Within rev-vdW-DF2, NaAsS2 (Cc) is found to have a unit cell volume (16 atoms) of 370.2 Å³.

NdCuAl3 (I4mm) was studied in r2SCAN meta-GGA, where its unit cell volume (Z = 2) equals 188.6 Å³.

TaWMo (I4mm) was studied in SevenNet-0 (machine-learned potential), where its unit cell volume equals 100.1 Å³ and its number of atoms in the cell equals 6.

Fe2GaB2 (Cmmm) was studied in r2SCAN meta-GGA, where its unit cell volume equals 91.58 Å³ and its number of formula units Z equals 2.

L12 Pt3Zn (Pm-3m) was studied in GGA-PBEsol, where its unit cell volume equals 58.18 Å³ and its number of atoms in the cell equals 4.

Within r²SCAN+U, Cu2FeRh3O7 (P-1) is found to have a unit cell volume (26 atoms) of 305.2 Å³.

vaesite (nickel disulfide) was studied in AM05, where its unit cell volume (12 atoms) equals 168.9 Å³ and its volume per atom equals 14.07 Å³.

Ge3Hf3N8 (P-6) was studied in r2SCAN meta-GGA, where its unit cell volume (14 atoms) equals 204.1 Å³.